Simulation summary

Calculations on BiCrTiO6 in P42nm (at 600 K) with r²SCAN+U yield a median free path ℓ of the phonons that carry heat of 25 nm, a median group velocity of heat-carrying phonons of 3.2 km s⁻¹ and a median relaxation time of heat-carrying phonons of 6.9 ps.
Calculations on sinhalite (AlBMgO₄) (300 K) with DFT-r2SCAN yield a median free path ℓ of the phonons that carry heat of 46 nm, a median group velocity of heat-carrying phonons of 5.5 km s⁻¹ and a median relaxation time of heat-carrying phonons of 7.1 ps.
Calculations on Ge2SbSe3 in P21/m (at 600 K) with r²SCAN+rVV10 yield a median free path ℓ of the phonons that carry heat of 7.5 nm, a median group velocity of heat-carrying phonons of 1.7 km s⁻¹ and a median relaxation time of heat-carrying phonons of 3.7 ps.
Calculations on Gd₃O₆Y in R3̄, No. 148 (300 K) with DFT-r2SCAN yield a median free path ℓ of the phonons that carry heat of 110 nm, a median group velocity of heat-carrying phonons of 2.7 km s⁻¹ and a median relaxation time of heat-carrying phonons of 37 ps.
With DFT-r2SCAN, we obtain for Al4TiO8 in C2/m (at 600 K) a median free path ℓ of the phonons that carry heat of 9.9 nm, a median group velocity of heat-carrying phonons of 4.9 km s⁻¹ and a median relaxation time of heat-carrying phonons of 2.3 ps.
With DFT-r2SCAN, we obtain for B₅H₂InO₁₀ in C2, No. 5 (300 K) a median free path ℓ of the phonons that carry heat of 98 nm, a median group velocity of heat-carrying phonons of 4.6 km s⁻¹ and a median relaxation time of heat-carrying phonons of 19 ps.
Calculations on ω-Zr in P6/mmm (at 300 K) with DFT-r2SCAN yield a median free path ℓ of the phonons that carry heat of 29 nm, a median group velocity of heat-carrying phonons of 2.5 km s⁻¹ and a median relaxation time of heat-carrying phonons of 11 ps.
Calculations on B₂NiO₆Sr₂ in C2/m, No. 12 (300 K) with r²SCAN+U yield a median free path ℓ of the phonons that carry heat of 19 nm, a median group velocity of heat-carrying phonons of 3.0 km s⁻¹ and a median relaxation time of heat-carrying phonons of 4.9 ps.